Computed values

When TbErNCl3 [C2/m] is calculated with r2SCAN+rVV10, the nearest neighbours (Er–N) is 2.20 Å, the nearest neighbours (Tb–N) is 2.29 Å, the nearest neighbours (Er–Cl) is 2.71 Å and the nearest neighbours (Tb–Cl) is 2.77 Å.
When TaMoNi6 [Pmm2] is calculated with r2SCAN, the nearest neighbours (Ni–Ni) is 2.46 Å, the nearest neighbours (Mo–Ni) is 2.51 Å and the nearest neighbours (Ta–Ni) is 2.51 Å.
When Co2Ni2Cu [P-3m1] is calculated with r2SCAN, the nearest neighbours (Co–Co) is 2.43 Å, the nearest neighbours (Co–Ni) is 2.46 Å and the nearest neighbours (Cu–Cu) is 2.48 Å.
When Li8Nb2O9 [P-1] is calculated with r2SCAN, the nearest neighbours (Nb–O) is 1.89 Å and the nearest neighbours (Li–O) is 1.92 Å.
We ran r2SCAN on SrCu2Au4 [I4/mmm] and found that its nearest neighbours (Cu–Cu) is 2.61 Å, its nearest neighbours (Au–Au) is 2.79 Å and its nearest neighbours (Sr–Au) is 3.00 Å.
We ran r2SCAN on SrGaSn [P63/mmc] and found that its nearest neighbours (Ga–Sn) is 2.76 Å, its nearest neighbours (Sr–Ga) is 3.13 Å and its nearest neighbours (Sr–Sn) is 3.43 Å.
When La2AlGe2 [C2/m] is calculated with r2SCAN, the nearest neighbours (Al–Ge) is 2.46 Å, the nearest neighbours (Ge–Ge) is 2.49 Å and the nearest neighbours (La–Ge) is 3.14 Å.
When Y2InP [R-3m] is calculated with r2SCAN+rVV10, the nearest neighbours (Y–P) is 2.77 Å and the nearest neighbours (Y–In) is 3.24 Å.
When Na2TlNp3Se6 [C2/m] is calculated with r2SCAN+rVV10, the nearest neighbours (Np–Se) is 2.91 Å, the nearest neighbours (Na–Se) is 3.11 Å and the nearest neighbours (Tl–Se) is 3.18 Å.
When FeNiP [I-4m2] is calculated with r2SCAN, the nearest neighbours (Fe–P) is 2.28 Å and the nearest neighbours (Ni–P) is 2.28 Å.
We ran r2SCAN on Nb3Mo2Ir [Cmmm] and found that its nearest neighbours (Nb–Mo) is 2.74 Å and its nearest neighbours (Nb–Ir) is 2.78 Å.
When Sc5Mg2Rh2Pd [P4/mbm] is calculated with r2SCAN, the nearest neighbours (Sc–Rh) is 2.61 Å, the nearest neighbours (Sc–Pd) is 2.86 Å and the nearest neighbours (Mg–Rh) is 2.98 Å.
When C16H16CaO5S [Cmc21] is calculated with r2SCAN+rVV10, the nearest neighbours (H–C) is 1.08 Å, the nearest neighbours (C–O) is 1.26 Å, the nearest neighbours (C–C) is 1.39 Å, the nearest neighbours (O–S) is 1.52 Å and the nearest neighbours (Ca–O) is 2.33 Å.
We ran r2SCAN on HoAsO [Imm2] and found that its nearest neighbours (Ho–O) is 2.23 Å and its nearest neighbours (As–As) is 2.57 Å.
We ran r2SCAN on Na2CuHgF6 [P21/c] and found that its nearest neighbours (Cu–F) is 1.89 Å, its nearest neighbours (Hg–F) is 2.12 Å and its nearest neighbours (Na–F) is 2.27 Å.
When AgZn6Ga2 [Immm] is calculated with r2SCAN, the nearest neighbours (Zn–Ga) is 2.56 Å and the nearest neighbours (Ag–Zn) is 2.63 Å.